Simulation summary

When Zr3Cu4Sn2 (space group P-62m) is calculated with r2SCAN, the tin 5p occupation number per atom is 3.2 and the tin 5p band centre (filled states only, Fermi level at zero) is -3.12 eV.
When Mg2MnGa3 (space group Cmcm) is calculated with r2SCAN, the largest site-resolved magnetic moment is 3.18 μB, the saturation magnetisation μ_0M_s is 0.00 T, the absolute spin polarisation at the Fermi level is 0.00 % and the energetic preference for ferromagnetism over the lowest-lying alternative ordering is -54 meV per magnetic atom.
We ran r2SCAN on TaVMoFe (space group F-43m) and found that its average vanadium spin moment with its induced spin polarisation included is 0.70 μB and its average iron spin moment with its induced spin polarisation included is 1.4 μB.
When C3H16F7N (space group P63) is calculated with r2SCAN+rVV10 shifted to the HSE06 gap, the ordinary index no at 589 nm (E ⊥ c) is 1.40 and the n (E ∥ c, λ = 589 nm) is 1.36.
We ran r2SCAN on Ag3In2Sn (space group Cmcm) and found that its volume is 21.9 Å³ per atom.
We ran r2SCAN on TiNi12 (space group I4/mmm) and found that its titanium 3d density of states at the Fermi energy per eV per titanium atom is 0.84 and its nickel 3d density of states at the Fermi energy per eV per nickel atom is 1.19.
When Mn2ScZrS6 (space group R3) is calculated with r2SCAN, the magnitude of the Zr quadrupole coupling constant is 1.35 MHz and the highest zero-field quadrupole resonance frequency of the Zr nuclei is 0.406 MHz.
When η-AuSn4 (space group Ccce) is calculated with mBEEF, the average DOS within approximately ±0.4 eV of the Fermi level is 0.423 states/eV per atom.
We ran WC on a tin-for-antimony substitution (site 2 of 7) in ordered Ga0.75Al0.25As0.125Sb0.875 (space group Cm) (dopant: Sn, 14.3%) and found that its calculated energy gap between occupied and unoccupied states is 0.000 eV.
When YSc3Zn2 (space group Pmc2_1) is calculated with r2SCAN, the bandwidth of hyperbolic dispersion is 0.00 eV and the average interband contribution to Im(ε) in the 800–2500 nm range is 41.
We ran r2SCAN+rVV10 shifted to the HSE06 gap on C11H8BrNO3 (space group P-1) and found that its refractive index for 589 nm light polarised at an angle of 42° to the a-axis is 1.56, its n(589 nm) at 38° from c is 1.82 and its n (λ = 589 nm, E at 9° to b) is 2.84.
We ran r2SCAN+U on Ba6Mn5O16 (space group Cmce) and found that its barium 5p occupation number per atom is 5.9, its occupied Ba 5p band centre relative to the VBM is -10.67 eV, its manganese 3d occupation number per atom is 4.8, its occupied Mn 3d band centre relative to the VBM is -3.66 eV, its oxygen 2p occupation number per atom is 5.1 and its occupied O 2p band centre relative to the VBM is -2.19 eV.
When Y3Co8Sn4 (space group P6_3mc) is calculated with r2SCAN, the modulus of elasticity in shear is 48 GPa and the Young's modulus E is 127 GPa.
When TiCu2P (space group I41/amd) is calculated with r2SCAN, the spectral reflectance R(λ) at 450 nm is 49 %, the spectral reflectance R(λ) at 550 nm is 53 %, the spectral reflectance R(λ) at 633 nm is 54 % and the spectral reflectance R(λ) at 650 nm is 54 %.
We ran r2SCAN on the (001) face of SrVHTeO6 (space group P2_1/c) (outermost layer H, subsurface O (out of TeO), O, O, Te (out of TeO) and VO) and found that its occupied surface-state level above the bulk VBM is 0.24 eV and its mean in-plane tensile surface stress is 0.4 N/m.
We ran r2SCAN on the (102) face of tetragonal La-1111 (outermost layer FeO, subsurface As) and found that its sphere-integrated magnetisation of the outermost iron atoms is 2.90 μB.
We ran r2SCAN+rVV10 on ZnO(11-20) [P6_3mc]/Ta3N5(110) [Cmcm] and found that its W_sep is 1.61 J m-2, its minimum atom–atom distance between film and substrate is 1.97 Å and its interface dipole Δ is 0.191 eV.
We ran r2SCAN on PdAs2 (space group Pnnm) and found that its palladium 4d density of states at the Fermi energy per eV per palladium atom is 0.14, its arsenic 4s density of states at the Fermi energy per eV per arsenic atom is 0.038 and its arsenic 4p density of states at the Fermi energy per eV per arsenic atom is 0.26.
We ran r2SCAN on W2CoIr9 (space group P4/mmm) and found that its Co-site μ_spin magnitude (incl. SOC) is 2.18 μB.
We ran r2SCAN+rVV10 on Fe(100) [Im-3m]/InGaSb2(001) [P-4m2] [zincblende (100)] and found that its minimum atom–atom distance between film and substrate is 2.48 Å and its interface dipole Δ is -0.58 eV.
When a nitrogen interstitial in Al40O60 glass (arithmetic mean over sites, Fermi level at EV, with respect to molecular N2) is calculated with HSE06 (remark: this method failed its lab check; a learned potential made the glass), the E_f (q = +1) is 2.43 eV, the E_f (q = 0) is 4.20 eV, the E_f (q = -1) is 7.00 eV, the E_f (q = -2) is 10.27 eV and the E_f (q = -3) is 13.82 eV.
When Ca2HfO4 (space group Pbca) is calculated with HSE06, the calculated bandgap energy is 6.07 eV.
When RhPt2Zn3 (space group P4/mmm) is calculated with r2SCAN, the absorption cross section per particle volume (C_abs/V) for a small sphere immersed in water, 400 to 700 nm is 19 μm²/μm³ and the absorption cross section per particle volume (C_abs/V) for a small sphere immersed in water, 700 to 1350 nm is 5.2 μm²/μm³.
When free carriers (electrons) in TiSn9O20 (space group C2/m) is calculated with r2SCAN + spin-orbit coupling, the Seebeck coefficient α for a doping density of 1e+18/cm³ at 600 K is -414 μV K⁻¹, the Seebeck coefficient α for a doping density of 1e+19/cm³ at 600 K is -223 μV K⁻¹ and the Seebeck coefficient α for a doping density of 1e+20/cm³ at 600 K is -74 μV K⁻¹.
When LuTi5Pt5AuGe6 (space group R3m) is calculated with r2SCAN, the net magnetic moment μ is 0.00 μ_B/atom.
We ran BEEF-vdW on Ti6ZnAl (space group Pm-3) and found that its volume is 16.4 Å³ per atom.
We ran PBEsol on a neutral vacant carbon site (next to 4 Hf and 2 Zr) in ordered Hf0.75Zr0.25C (space group Pm-3m) (cell size N_atoms = 32) and found that its average DOS within approximately ±0.4 eV of the Fermi level is 0.197 states/eV per atom.
We ran r2SCAN on Ta8Pt (space group Fmmm) and found that its single-crystal elastic constant C44 is 96.4 GPa, its single-crystal elastic constant C55 is 59.0 GPa and its single-crystal elastic constant C66 is 67.0 GPa.
We ran LDA on CaIrFeGe2 (space group I-4m2) and found that its E_f is -0.55 eV/atom.
We ran r2SCAN+rVV10 on KRuH2Br8 (space group C2/m) and found that its hole effective mass along the b axis is 0.49 mₑ and its hole effective mass along the a axis is 2.2 mₑ.
We ran r2SCAN + spin-orbit coupling on Sc2RhPt9 (space group P4/mmm) and found that its μ₀M_spin is 0.14 T.
When Y3S4 (space group P6_3/m) is calculated with r2SCAN, the modulus of elasticity in shear is 25 GPa and the Young's modulus E is 65 GPa.